Computed values

YPt₂Ge (Cmcm) was studied in DFT-r2SCAN, where its electrons per atom (filled shells, Ge 4p) equals 2.9 and its band centre from the Fermi level (filled shells, Ge 4p) equals -4.27 eV.
Within r²SCAN+rVV10, erbium(0001) [P6₃/mmc]/praseodymium aluminate (0001) [R3̄c] is found to have a shortest distance across of 2.09 Å and an interface dipole of 0.21 eV.
Within r²SCAN+rVV10, Fm-3m Ag(100) on Pnma Mg2SiO4(101), fit 2 is found to have a shortest distance across of 2.27 Å and an interface dipole of 1.01 eV.
GaGeO3 (P-31m) was studied in DFT-r2SCAN, where its strongest Raman line equals 458 cm-1, its strongest Raman line percent of area equals 29, its strongest Raman line efficiency equals 100 ×10⁻⁹ per cm per sr, its total Raman efficiency equals 350 ×10⁻⁹ per cm per sr and its mean electronic permittivity equals 3.71.
Within r²SCAN+rVV10, Sr₂GaSnP (P2₁/m) is found to have a reflectance (450 nm) of 38 %, a reflectance (550 nm) of 38 %, a reflectance (633 nm) of 39 % and a reflectance (650 nm) of 39 %.
Within DFT-r2SCAN, Ca₂IrPd₃As₄ (P4̄m2) is found to have a states at the Fermi level per eV per atom of its element (Ca 3d) of 0.30, a states at the Fermi level per eV per atom of its element (Ir 5d) of 0.90, a states at the Fermi level per eV per atom of its element (Pd 4d) of 0.29, a states at the Fermi level per eV per atom of its element (As 4s) of 0.048 and a states at the Fermi level per eV per atom of its element (As 4p) of 0.42.
Within r²SCAN+rVV10 with HSE06 band edges, F replacing Te in InGeTe₃ (R3̄) is found to have a transition level above valence band (+1/-1) of 0.68 eV and a transition level below conduction band (+1/-1) of 0.47 eV.
Within DFT-HSE06, a N vacancy defect adjacent to a H interstitial defect in beta-trisilicon tetranitride (remark: the host may rearrange around v_N–H_i(0)) is found to have a metastable transition level above valence band (+1/0) of 1.01 eV, a metastable transition level below conduction band (+1/0) of 4.76 eV, a metastable transition level above valence band (0/-1) of 4.73 eV and a metastable transition level below conduction band (0/-1) of 1.05 eV.
Within DFT-r2SCAN, KCrGeS₃ (P2₁/m) is found to have a Curie temperature of 59 K, a mean field temperature of 179 K, a Curie Weiss temperature of 179 K and a magnon bandwidth of 48 meV.
Within DFT-r2SCAN, FeNi₇ (Fm3̄m) is found to have an energy of formation of -0.1 eV/atom.
Hole-type charge carriers in CsNa₃Li₁₂Ge₄O₁₆ (I4/m) was studied in r²SCAN+SOC, where its Seebeck coefficient at 600 K (doping 1e+18 per cm³) equals 761 μV/K, its Seebeck coefficient at 600 K (doping 1e+19 per cm³) equals 562 μV/K, its Seebeck coefficient at 600 K (doping 1e+20 per cm³) equals 364 μV/K and its Seebeck coefficient at 600 K (doping 1e+21 per cm³) equals 171 μV/K.
Within DFT-r2SCAN, Li₄ScPu₃Se₈ (R3̄m) is found to have a mean electron mass of 6.90 m_e.
CuNi₄O₅ (C2/m) was studied in r²SCAN+U, where its largest atomic moment equals 1.65 μB, its magnetisation equals 0.00 T and its lead of parallel spins over the best other order equals -97 meV per magnetic atom.
CsMgF3 (Pm-3m) was studied in DFT-r2SCAN, where its field gradient Vzz (Cs) equals 0.00 ×10²¹ V/m², its field gradient Vzz (Mg) equals 0.00 ×10²¹ V/m², its field gradient Vzz (F) equals 6.86 ×10²¹ V/m² and its field gradient's asymmetry (F) equals 0.00.
Within DFT-r2SCAN, YScO₂Se (P2₁/m) is found to have a rms displacement along one axis at 0 K (Y) of 0.036 Å, a rms displacement along one axis at 0 K (Sc) of 0.043 Å, a rms displacement along one axis at 0 K (O) of 0.054 Å and a rms displacement along one axis at 0 K (Se) of 0.044 Å.
In₂Al₄PSb₅ (Cm) was studied in DFT-HSE06, where its calculated band gap equals 1.0 eV.